Calculated properties

The (101) surface of Ba3InGaSn2 in Imm2 (ending in Ga over In and, on the other side, ending in Ba over Sn, Ba, Sn, Ba and In) was studied in r2SCAN meta-GGA, where its mean E_surf equals 0.69 J/m² and its mean surface stress (fxx + fyy)/2 (tension positive) equals 0.7 N/m.